{"compound": "NaCuTeSe3", "space_group": "P2_1/m", "method": "r2SCAN+rVV10", "volume [Å³/atom]": 23.8}
{"compound": "La12Ni6Pb", "space_group": "Im-3", "method": "r2SCAN, harmonic", "r2SCAN frequency of the lowest optical mode at Γ (negative values denote imaginary frequencies) [1/cm]": 23, "highest zone-centre mode frequency from r²SCAN, neglecting LO–TO splitting [1/cm]": 158, "DFT (r2SCAN) frequency of the lowest-lying period-doubling lattice mode (imaginary taken as negative) [1/cm]": 21, "largest-magnitude imaginary frequency in the r2SCAN phonon spectrum (shown as negative, 0 if none) [1/cm]": 0, "highest frequency in the r²SCAN phonon dispersion [1/cm]": 158, "first moment of the normalized r2SCAN phonon density of states [1/cm]": 78}
{"compound": "Na2Cu4S3", "space_group": "C2/m", "system": "P_S, site 4i at 0.03 0 0.77, in the growth that favours it most", "method": "r2SCAN with HSE06 band edges", "defect formation energy of the 0 charge state for EF at the valence band edge [eV]": 0.62, "defect formation energy of the -1 charge state for EF at the valence band edge [eV]": 0.82}
{"compound": "LaCoRuO6", "space_group": "P312", "method": "r2SCAN+U", "La 5d orbital occupancy per atom": 1.0, "centre of gravity of the occupied La 5d states with respect to the Fermi energy [eV]": -3.77, "La 4f orbital occupancy per atom": 0.2, "centre of gravity of the occupied La 4f states with respect to the Fermi energy [eV]": -2.60, "Co 3d orbital occupancy per atom": 7.1, "centre of gravity of the occupied Co 3d states with respect to the Fermi energy [eV]": -2.68}
{"compound": "Sr4Pd", "space_group": "I4/mmm", "method": "r2SCAN+rVV10", "lightness (L*)": 85, "a*": -4, "CIELAB yellow-blue coordinate b*": 14, "CIELAB chroma C*": 15}
{"compound": "K2NaTlZn6O8", "space_group": "P1", "method": "r²SCAN", "formation energy per atom [eV/atom]": -1.47}
{"compound": "RbSrCrO4", "space_group": "P2_1/m", "method": "r2SCAN+U shifted to the HSE06 gap", "refractive index approximately perpendicular to (001) at a wavelength of 589 nm": 1.79, "nb(589 nm)": 1.79, "real part of the refractive index at 589 nm with the electric field 7° off the a axis": 1.83}
{"compound": "C18H16N2O4", "space_group": "P-1", "system": "-2% biaxial strain in the (100) plane", "method": "r2SCAN+D3(BJ)", "remark": "doubtful", "hole effective mass mh* harmonically averaged over directions [m_e]": 4.297}
{"compound": "CaMg2P2", "space_group": "P-3m1", "system": "-1.2% uniaxial strain along [0001]", "method": "B3PW91", "calculated energy band gap [eV]": 2.46}
{"compound": "Ti4IrAg", "space_group": "P4/mmm", "method": "HSE06", "single-crystal elastic constant C33 [GPa]": 178.6, "single-crystal elastic constant C44 [GPa]": 100.4, "Poisson's ratio νH in the Hill approximation": 0.263, "longitudinal sound speed in the polycrystalline material [km/s]": 5.592, "aggregate shear-wave velocity VS [km/s]": 3.169, "θD^el [K]": 414.1}
{"compound": "InBO2", "space_group": "P4_1", "method": "HSE06", "calculated energy band gap [eV]": 2.02}
{"compound": "Al2BiSbO8", "space_group": "Cmmm", "method": "PBE0-1/3", "remark": "doubtful", "calculated width of the largest electronic gap close to EF [eV]": 3.667}